DFT results

formula; space group; system; functional; result
strontium yttrium oxide; No. 227; at 600 K; r²SCAN; "cutoff frequency for 50% of the phonon heat transport 58 cm^-1; cutoff frequency for 90% of the phonon heat transport 155 cm^-1"
LaTiN2; No. 59; (103) facet; r²SCAN; surface energy σ 1.35 J/m²
Zr6MoPd; I4/mmm; -; r²SCAN; "unscreened Drude plasma energy 3.70 eV; minimum Drude plasma frequency over polarization directions 3.02 eV; lowest-energy plasmon 15.79 eV; localized surface plasmon resonance quality factor −ε1/ε2 at 633 nm 0.16; solar energy absorption of an opaque layer 36 %; luminous transmittance T_lum for a 10 nm thin film 18 %"
Sr2CaPd7B2; R-3m; -; r²SCAN; "mean atoms-in-molecules (AIM) charge on Sr 1.31 e; mean atoms-in-molecules (AIM) charge on Ca 1.42 e; mean atoms-in-molecules (AIM) charge on Pd -0.61 e; mean atoms-in-molecules (AIM) charge on B 0.12 e"
Sr5Zn2Bi5; C2/m; -; r2SCAN+rVV10; "shortest Zn–Bi distance 2.71 Å; smallest bismuth–bismuth separation d_min 3.24 Å; shortest Sr–Zn distance 3.30 Å; shortest Sr–Bi distance 3.39 Å"
Sr2AgAuO4; No. 12; (201) facet, top layer O, then Sr2AgAuO2; r²SCAN; surface energy σ 0.94 J/m²
LaZnAs2; P4/nmm; -; r²SCAN; "mean atoms-in-molecules (AIM) charge on La 1.54 e; mean atoms-in-molecules (AIM) charge on Zn 0.42 e; mean atoms-in-molecules (AIM) charge on As -0.98 e"
LaPt3Ga4; No. 123; -; r²SCAN; Fermi-level density of states g(EF) in the presence of SOC 0.49 per eV per atom
Zr2CoGa8; No. 123; -; r²SCAN; "calculated density 7.41 g cm⁻³; formation energy ΔEcp relative to the most competing phases 9 meV/atom; cohesive energy per atom 3.97 eV atom⁻¹; electronic density of states at the Fermi level N(EF) 0.36 per eV per atom"
Sc4Ru2PdZn; No. 166; -; r²SCAN; worst-axis ρ0λ 13.0 ×10⁻¹⁶ Ω m²
C4H5N3S; P-1; -; r2SCAN+rVV10; "shortest H–N distance 1.03 Å; shortest C–H distance 1.08 Å; shortest C–N distance 1.17 Å; shortest C–S distance 1.75 Å"
LaScPt2Ge2; No. 164; (10-10) facet, 15.1 Å film; v2-sregTM; E_vac − EF 4.70 eV